DFT results

We ran DFT (PBE) on rock salt silicon carbide (remark: doubtful: it includes the strain energy of another functional's geometry) and found that its total energy per atom referenced to the zinc-blende (B3) structure is 746.1 meV per atom.